Formula & Symmetry & System & Functional & Remark & Work function Φ [eV] \\
\hline
calcium beryllium germanide (CaBeGe) & P-6m2, #187 & (0001) facet & r2SCAN & - & 1.60 \\
ordered RhIn0.2Al0.8(110) slab & P4/mmm, #123 & 8.4 Å thick film & HSE06 & - & 4.55 \\
Ba4As2O(100) slab & I4mm, #107 & 12.6 Å thick film & PBEsol & - & 2.31 \\
NiSbSe & P213 & (100) surface, no spin & r2SCAN & - & 4.74 \\
yttrium nickel silicide (YNiSi2) & Cmcm, #63 & (110) facet, treated as non-magnetic & r2SCAN & - & 3.25 \\
ordered Mg0.2Hg0.8Se(103) slab & I-4m2, #119 & outermost layer Hg, subsurface Se, Hg, Se, Hg, Se and Hg & r²SCAN+rVV10 & - & 4.30 \\
Rh2As & Fm-3m & (100) surface & r2SCAN & - & 4.80 \\
palladium phosphide (Pd4P) & I41/a, #88 & (001) facet, 11.1 Å thick film & r²SCAN+SOC & - & 4.45 \\
Zr2TiPdTe8 & Pm & sheet, 1 layer & r²SCAN+rVV10 & - & 4.81 \\
Ti-Co-Ni-Ir compound TiCoNiIr & Pmmm, #47 & (100) facet, outermost layer TiNi, subsurface CoIr & r2SCAN & - & 4.38 \\
lutetium iron silicide (LuFe2Si2) & I4/mmm, #139 & (100) facet, 3.9 Å thick film & HSE06 & doubtful & 4.44 \\
iron silicide (Fe3Si) & Pm-3n, #223 & (110) facet & r2SCAN & - & 4.53 \\
Pd-In compound Pd7In & I4/mmm, #139 & (112) facet & r2SCAN & - & 4.76 \\
Mo-Pd compound MoPd3 & I4/mmm, #139 & (100) facet, 5.7 Å thick film & PBEsol & - & 4.82 \\
iron nickel germanide (FeNi2Ge3) & Pnma, #62 & (111) facet & PBEsol & - & 4.75 \\
W2Ta2TiB4C3(11-20) slab & P-6m2, #187 & - & PBEsol & - & 4.65 \\
yttrium ruthenium telluride (Y7Ru2Te2) & Imm2, #44 & (001) facet, outermost layer Te, subsurface 2 Y (out of Y2Te) and 2 Y & r2SCAN & - & 3.34 \\
Rh2YB2C & - & thin (100)-oriented layer, ~8 Å thick & PBEsol & - & 4.46 \\
Ta-W-Mo compound TaW2Mo & Fm-3m, #225 & (110) facet, 6.7 Å thick film & HSE06 & - & 4.82 \\
Mn-Pt-Al compound MnPt2Al4 & R-3m, #166 & (0001) facet & r2SCAN & - & 4.09 \\
V-In-Sn compound V9InSn2 & P-3c1, #165 & (10-12) facet & PBEsol & - & 4.14 \\
Nb-W compound NbW3 & R-3m, #166 & (02-21) facet & r2SCAN & - & 4.02 \\
zirconium cobalt boride (Zr2Co6B) & Fm-3m, #225 & (100) facet, outermost layer half a layer of Co, subsurface Co4B & r2SCAN & - & 4.49 \\
titanium germanide (Ti6Ge5) & Ibam, #72 & (010) facet, outermost layer half a layer of Ge, subsurface Ti & r2SCAN & - & 4.45 \\
palladium boride (Pd5B2) & C2/c, #15 & (110) facet, outermost layer PdB, subsurface Pd & r2SCAN & - & 4.69 \\
W-Ni-Ga compound WNi6Ga & P4/mmm, #123 & (100) facet, outermost layer 4 Ni, subsurface WNi2Ga & r2SCAN & - & 4.71 \\
SrCr2As2 & I4/mmm & (001) surface, ending in half a plane of Sr over As & r2SCAN & - & 1.86 \\
SnZnSbAs(10-11) slab & R3m, #160 & outermost layer Sb, subsurface Sn & r²SCAN+rVV10 & - & 4.89 \\
Pt-Cu compound Pt2Cu & - & thin (0001)-oriented layer, ≈13 Å thick, Pt → Ni substitution at the outermost Pt sites & LDA & - & 5.28 \\
calcium rhodium silicide (CaRhSi) & P4/nmm, #129 & (100) facet, 6.1 Å thick film & rev-vdW-DF2 & - & 3.56 \\
Fe-Ir compound Fe3Ir & Pmmn, #59 & (100) facet, 4.0 Å thick film & HISS & doubtful: the result may owe much to the strain of another method's geometry & 4.91 \\
Ti-Nb-Pd-Zn compound TiNbPdZn & P4mm, #99 & (110) facet, 5.9 Å thick film & MVS & - & 4.00 \\